Li4NiTiO6 (C2, #5) / r²SCAN+U / computed band gap 1.95 eV
tetragonal BaTiO3, positive charge carriers (holes) / r²SCAN + SOC / highest power factor over relaxation time (300 K) 14 ×10¹⁰ W/(m K² s) / highest power factor over relaxation time (600 K) 28 ×10¹⁰ W/(m K² s) / highest power factor over relaxation time (900 K) 47 ×10¹⁰ W/(m K² s)
NaPr2(SO4)2F3 (C2/c, #15), at a temperature of 300 K / DFT (r2SCAN) / median free path (heat carriers) 13 nm / median speed (heat carriers) 2.8 km/s / median lifetime (heat carriers) 4.5 ps
FeAl5 (Pmma, #51) / DFT (r2SCAN) / volume 14.7 Å³/atom
NaTlGaBr3 (P21/m, #11) / r²SCAN+rVV10 / formation energy -1.07 eV/atom
WN (Cm, #8) / DFT (r2SCAN) / unscreened plasma energy of free electrons 2.35 eV / least unscreened plasma energy over polarisations 1.72 eV / lowest plasmon 17.79 eV / sunlight absorbed by an opaque piece 56 % / daylight through a 10 nm film 28 % / width of hyperbolic range 0.00 eV
KLiO (Cmce) / DFT (r2SCAN) / electron Frohlich coupling 2.99 / electron polaron binding 141 meV / electron polaron mass 0.89 m_e / mean longitudinal polar phonon 45 meV
TaPt14Cu (P4/mmm, #123) / DFT (r2SCAN) / wavelength (dip in reflectance) 740 nm / reflectance (dip in reflectance) 68 %
Rb2Np2SnSe6 (C2/m, #12) / r²SCAN+rVV10 / electron mass (along b) 39 m_e
NaLiO2 (P-6m2, #187) / DFT (PBEsol) (remark: doubtful: two programs disagree under PBEsol) / birefringence (extraordinary less ordinary index) 0.242
C10H14CoN8O2 (C2/m, #12) / r²SCAN+rVV10 / electron density of states mass 16 m_e / effective density of conduction states at 300 K 1.6e+21 per cm³ / distance to the next conduction band of its spin 1.47 eV / hole mass 19 m_e / hole density of states mass 12 m_e / effective density of valence states at 300 K 1e+21 per cm³
amorphous Hf33Al29La25Zr13 oxide / r²SCAN with HSE06's shift (remark: a learned potential made the glass) / computed Tauc gap 5.501 eV / refractive index at 633 nm 1.973
Pb3SnTe4 (P4/mmm, #123), negative charge carriers (e⁻) / r²SCAN + SOC (remark: The undoped crystal's own electrons and holes change the coefficient by 10 μV/K or more up to 10¹⁹ per cm³ at 300 K, up to 10¹⁹ at 600 K and up to 10²⁰ at 900 K, and the second set's often at heavier doping and lower temperature too. Those values hang on the gap, and on giving electrons and holes the same relaxation time. r2SCAN usually makes a gap too narrow. HSE06 gives these bands a gap of 0.06 eV) / Seebeck coefficient at 600 K (doping 1e+18 per cm³) -20 μV/K / Seebeck coefficient at 600 K (doping 1e+19 per cm³) -82 μV/K / Seebeck coefficient at 600 K (doping 1e+20 per cm³) -102 μV/K
amorphous Ga0.89Sn0.11O1.55 / r²SCAN+rVV10 (remark: a learned potential made the glass) / density 5.48 g/cm³
Fe2RhPd (P4/mmm) / DFT (r2SCAN) / colour CIELAB (L*) 82 / colour CIELAB (a*) -2 / colour CIELAB (b*) -1 / colour CIELAB (C*) 2
bilayer with Sb2Te2Se on top of SnSe2 / r²SCAN+rVV10 with HSE06 band edges (remark: unreliable, as it has next to no gap) / electron barrier from the lower sheet into the upper 0.465 eV
Rb2LaPmSe4 (P2/m, #10) / r²SCAN+rVV10 (remark: 4f levels left out) / energy above hull 2 meV/atom / density 4.89 g/cm³
ZrFeSi (P4/nmm, #129) / DFT (r2SCAN) / log moment slope with log volume 1.09 / hydrostatic bulk modulus 147 GPa
cubic Ni (111) covered by cubic Nb3Ge (111) / r²SCAN+rVV10 / work of separation 3.71 J/m² / shortest distance across 2.31 Å / contact potential -1.30 eV
K2LiGaF6 (Fm-3m, #225), Mg substituting for Li, optimal growth conditions for forming the defect / r²SCAN with HSE06 band edges (remark: further charges may be stable) / formation energy with Fermi level at valence band top (charge +1) -5.54 eV / formation energy with Fermi level at valence band top (charge -1) 9.80 eV
UPu3P4 (Pm-3m, #221) / DFT (r2SCAN) / mean Bader basin volume (U) 21.5 Å³ / mean Bader basin volume (Pu) 20.7 Å³ / mean Bader basin volume (P) 26.0 Å³
CsCuUSe3 (Cmcm, #63) / r²SCAN+rVV10 / other spins edge below the valence band top 0.57 eV / other spins edge above the conduction band bottom 0.98 eV
Sr6SnO8 (Fm-3m), Li on Sr's site, in the growth that favours it most / r²SCAN with HSE06 band edges (remark: further charges may be stable) / formation energy with Fermi level at valence band top (charge +1) 1.00 eV / formation energy with Fermi level at valence band top (charge 0) 1.66 eV / formation energy with Fermi level at valence band top (charge -1) 2.89 eV
cubic InAs (110)/orthorhombic Pb2OClF (001) heterojunction / r²SCAN+rVV10 with HSE06 band edges / valence offset (film less substrate) 2.50 eV / conduction offset (film less substrate) -0.55 eV